Computed values

optB88-vdW+U run on Zn8SeTe7 in Pmm2, +3.6% shear strain between [100] and [001] finished: strong-absorption onset (α = 10 μm⁻¹) = 2.377 eV, reflectance R at λ = 589 nm = 31.08 %, refractive index at 589 nm = 3.496, 589 nm extinction coefficient = 0.273, refractive index at 193 nm = 1.410
Meep, on r2SCAN run on Ta5Mn3 in P-4m2 finished: polarization extinction ratio (PER) of the wire grid at 365 nm = 30.9 dB, pass-axis transmittance of the wire grid at 365 nm = 67 %
r2SCAN run on barium gold aluminum silicide (Ba₂AuAl₆Si₄) in R-3m finished: CIE 1976 lightness = 71, colour parameter a* = 1, CIE b* = -3, chroma (C*_ab) = 4
r2SCAN with HSE06 band edges run on CaAl₂SiO₆ in Cc, point defect V_O, 4a site (0.37, 0.22, 0.08), most favorable growth conditions for the defect (remark: further charges may be stable) finished: formation energy with the Fermi level at midgap = 0.66 eV
r2SCAN run on calcium iron silicide (CaFeSi) in P4/nmm finished: formation energy = -0.37 eV atom⁻¹
r2SCAN+rVV10 run on monolayer BiOBr on NiAl(110) finished: energy per unit area to separate the interface into unrelaxed slabs = 0.265 J/m^2, out-of-plane spacing between the 2D layer and the electrode = 3.54 angstrom, contact work function = 4.88 eV, E_vac(with sheet) − E_vac(without sheet) = -0.191 eV
PET-OMAD-S (machine-learned potential) run on AgZrPd₂ intermetallic in P6₃/mmc finished: V/N = 17.5 A^3/atom
r2SCAN+rVV10 run on P4/mbm Hf3Si2(100) on R-3m CaCN2(01-12) finished: shortest interfacial contact distance = 2.18 angstrom, interface dipole Δ = 0.99 eV
r2SCAN+rVV10 run on Al2SnTe in I-42d, (101) surface, ending in half a plane of Al over Te finished: surface energy = 0.75 J/m^2
r2SCAN+rVV10 run on BaGdCuSe2S in Cmcm, 155Gd Mössbauer spectrum finished: Gd isomer shift relative to the SmPd₃ source = 0.54 mm/s, nuclear quadrupole coupling constant of gadolinium = -1.61 mm/s, principal EFG component V_zz at the Gd site = -3.66 ×10²¹ V/m², Gd quadrupolar asymmetry parameter η_Q = 0.63
r2SCAN+rVV10 run on ordered Mg₀.₂Hg₀.₈S in I-4m2 finished: calculated smallest direct gap = 0.37 eV, bandgap calculated with spin–orbit coupling (SOC) = 0.31 eV
r2SCAN run on DyNiP in P63/mmc finished: one-dimensional r.m.s. amplitude of vibration of dysprosium atoms at 0 K = 0.033 angstrom, one-dimensional r.m.s. amplitude of vibration of nickel atoms at 0 K = 0.042 angstrom, one-dimensional r.m.s. amplitude of vibration of phosphorus atoms at 0 K = 0.046 angstrom